At the DFT-r2SCAN level, the 119Sn Mössbauer spectrum of Ba3CrSn2O9 (space group C2/m, monoclinic) shows an isomer shift against CaSnO3 or SnO2 (Sn) of 0.07 mm/s, a quadrupole splitting (Sn) of 0.19 mm/s, a field gradient Vzz (Sn) of -2.26 ×10²¹ V/m² and a field gradient's asymmetry (Sn) of 0.13.